RhSi(110) (P213) on LaLuO3(100) (Pnma) / r2SCAN+rVV10 (remark: this method failed a lab check: work of separation) / work of separation: 1.53 J/m^2
CaBi2Ta2O9 in Cmc21, Bi on Ca's site / r2SCAN with HSE06 band edges (remark: further charges may be stable) / no. of unpaired electrons for defect charge +1: 0.00 / no. of unpaired electrons for defect charge 0: 1
Ca3Al5 in Cmcm, No. 63 / r²SCAN / resistivity–mean free path product along the worst axis: 75.4 ×10⁻¹⁶ Ω m²
Na5Pr4Si4O16F in I-4, No. 82 / r²SCAN / bulk modulus K: 96 GPa
BiSbTe2S in R3m / r2SCAN+rVV10 / C11: 82.4 GPa / C12: 21.0 GPa / C13: 17.2 GPa / C33: 32.3 GPa / C44: 15.1 GPa / C14: -7.8 GPa
Hf3Zr in Imm2 / r²SCAN / formation energy from the elements: 0.01 eV atom⁻¹
zinc-blende MgSe, cobalt-on-magnesium substitution (CoMg), optimal growth conditions for forming the defect / r2SCAN+rVV10 with HSE06 band edges (remark: further charges may be stable) / defect formation energy of the +2 charge state for EF at the valence band edge: 0.17 eV / defect formation energy of the +1 charge state for EF at the valence band edge: -0.13 eV / defect formation energy of the 0 charge state for EF at the valence band edge: 0.34 eV / defect formation energy of the -1 charge state for EF at the valence band edge: 3.56 eV
Sr3SeS2 in Immm, No. 71, conduction-band electrons / r2SCAN + SOC / (S²σ/τ)_max at T = 300 K: 10 ×10¹⁰ W/(m K² s) / (S²σ/τ)_max at T = 600 K: 28 ×10¹⁰ W/(m K² s) / (S²σ/τ)_max at T = 900 K: 49 ×10¹⁰ W/(m K² s)
ThGa2 in I41/amd, No. 141, holes / r2SCAN + SOC (remark: The undoped crystal's own electrons and holes change the coefficient by 10 μV/K or more up to 10²⁰ per cm³ at 300 K, up to 10²⁰ at 600 K and up to 10²¹ at 900 K, and the second set's often at heavier doping and lower temperature too. Those values hang on the overlap, and on giving electrons and holes the same relaxation time. r2SCAN can close a real gap. HSE06 gives these bands no gap) / thermopower at 300 K for a doping level of 1e+18 cm⁻³: 0 μV/K / thermopower at 300 K for a doping level of 1e+19 cm⁻³: 6 μV/K / thermopower at 300 K for a doping level of 1e+20 cm⁻³: 59 μV/K / thermopower at 300 K for a doping level of 1e+21 cm⁻³: 35 μV/K
Y6PtP2S3 in C2/m / r²SCAN / C11: 171 GPa / C12: 37.7 GPa / C13: 41.4 GPa / C22: 159 GPa / C23: 73.5 GPa / C33: 152 GPa
AuInO2 in R-3m, No. 166, holes / HSE06 + SOC / thermopower at 900 K for a doping level of 1e+18 cm⁻³: 435 μV/K / thermopower at 900 K for a doping level of 1e+19 cm⁻³: 605 μV/K / thermopower at 900 K for a doping level of 1e+20 cm⁻³: 414 μV/K / thermopower at 900 K for a doping level of 1e+21 cm⁻³: 220 μV/K
RbTiTaO5 in Pnma, No. 62 / HSE06 / computed band gap: 4.81 eV
beta-SeO2 in Pmc21, No. 26, conduction-band electrons / r2SCAN + SOC / thermopower at 600 K for a doping level of 1e+18 cm⁻³: -725 μV/K / thermopower at 600 K for a doping level of 1e+19 cm⁻³: -527 μV/K / thermopower at 600 K for a doping level of 1e+20 cm⁻³: -331 μV/K / thermopower at 600 K for a doping level of 1e+21 cm⁻³: -155 μV/K
TaFeB in P-62m, No. 189 / r²SCAN / αa (300 K): 5.9 ppm/K / αb (300 K): 5.9 ppm/K / axial thermal expansivity αc at 300 K: 5.9 ppm/K
Y3Zn4Si4 in Immm, No. 71 / r²SCAN / reflection dip wavelength λ_dip: 480 nm / reflectivity at the bottom of the spectral dip: 47 %
FeOTe in Pmma, No. 51 / r2SCAN+rVV10 / 5p orbital population per Te atom (occupied states): 4.0 / DOS-weighted average of E − EF over occupied Te 5p states: -3.53 eV